Calculated properties

r²SCAN run on Ca4Si2O7F2 in P21/c finished: C46 = 0.9 GPa
r²SCAN run on LaWFe11 in Imm2 finished: C11 = 249 GPa, C12 = 86.6 GPa, C13 = 81.7 GPa, C22 = 223 GPa, C23 = 66.8 GPa, C33 = 240 GPa
r²SCAN run on Sc3Ag4Ge2Si2 in Immm finished: C44 = 56.9 GPa, C55 = 44.6 GPa, C66 = 71.5 GPa
r²SCAN run on Al2GaPdIr2Ti3 in Amm2 finished: C44 = 82.0 GPa, C55 = 99.4 GPa, C66 = 97.3 GPa
r²SCAN run on Zn3Pd4Sc in R-3m (remark: elastically unstable) finished: C11 = 211 GPa, C12 = 127 GPa, C13 = 97.8 GPa, C33 = 244 GPa, C44 = 14.4 GPa, C14 = -34.2 GPa
r²SCAN+U run on Ni3Mn2Nb(PO4)6 in P1 finished: C24 = -10.6 GPa, C25 = 5.4 GPa, C26 = 14.8 GPa, C34 = -9.9 GPa, C35 = 8.5 GPa, C36 = 11.0 GPa
r²SCAN run on NiY2Si3 in Fmmm finished: C11 = 260 GPa, C12 = 48.3 GPa, C13 = 75.5 GPa, C22 = 169 GPa, C23 = 47.3 GPa, C33 = 263 GPa
r²SCAN+U run on V4OF11 in P1 finished: C11 = 74.4 GPa, C12 = 42.4 GPa, C13 = -34.7 GPa, C22 = 105 GPa, C23 = -10.9 GPa, C33 = 155 GPa
r²SCAN run on Pt9FeMn2 in P4/mmm finished: C11 = 323 GPa, C12 = 194 GPa, C13 = 190 GPa, C33 = 322 GPa, C44 = 117 GPa, C66 = 118 GPa
r²SCAN run on Ta5RuRh4 in P4/mmm finished: C11 = 370 GPa, C12 = 181 GPa, C13 = 205 GPa, C33 = 400 GPa, C44 = 98.0 GPa, C66 = 35.7 GPa
r²SCAN run on Ga5Cu2Ti4 in P2/m finished: C46 = 8.5 GPa
r²SCAN run on Y5LaP6 in C2/m finished: C46 = 16.9 GPa